Computed values

1. V₂MoCr intermetallic (R3̄m, rhombohedral): DFT-r2SCAN CIE 1976 lightness 81, a* value -1, b* value 0.00, chroma in the CIE L*a*b* colour space 1
2. Cd3ZnS4 (P-43m), Zn vacancy: r²SCAN with HSE06 band edges (remark: further charges may be stable) full width at half maximum of the emission band at 300 K for electron capture at charge -1 0.42 eV
3. AgInGaBi (F-43m): DFT-r2SCAN Ag 4d partial density of states at the Fermi level per eV per Ag atom 0.020, In 5s partial density of states at the Fermi level per eV per In atom 0.052, In 5p partial density of states at the Fermi level per eV per In atom 0.23, Ga 4s partial density of states at the Fermi level per eV per Ga atom 0.042, Ga 4p partial density of states at the Fermi level per eV per Ga atom 0.15, Bi 6s partial density of states at the Fermi level per eV per Bi atom 0.019
4. zirconium rhodium germanide (ZrRhGe) (Pnma, orthorhombic): DFT-r2SCAN resistivity ρ at 300 K 80 μΩ-cm
5. MgCd3O4 (Cmmm), Immm order: r²SCAN+D4 average volume per atom 12 Å^3/atom
6. rhodium nickel phosphide (RhNiP) (P31m, trigonal), point defect As_P (3-fold site), 1 in 9: rVV10 electronic density of states near the Fermi level (within about 0.4 eV) 0.467 states/eV per atom
7. cesium lithium iodide (Cs₃LiI₄) (Cmcm, orthorhombic): r²SCAN+rVV10 average volume of cesium atoms by Bader partitioning 41.2 Å3, average volume of lithium atoms by Bader partitioning 4.5 Å3, average volume of iodine atoms by Bader partitioning 61.8 Å3
8. Pt₃Cu intermetallic (R3̄m, rhombohedral): DFT-r2SCAN mean imaginary part of the interband dielectric function from 800 to 2500 nm 48